Computed values

Task: estimate the PBEsol result for SrRh₂Se₆ (P3̄1m).
Answer: unit cell volume 205.5 Å³ and number of atoms in the cell 9